Calculated properties

r²SCAN gives RbPr(CO₃)₂ [No. 15] an electron effective mass of 1.20 m_e.

r²SCAN predicts that TiCuZnIn [No. 47] has an interband ε2 (0.5 eV) of 74, an interband ε2 (0.75 eV) of 65, an interband ε2 (1 eV) of 38, an interband ε2 (1.25 eV) of 25, an interband ε2 (1.5 eV) of 20 and an interband ε2 (2 eV) of 11.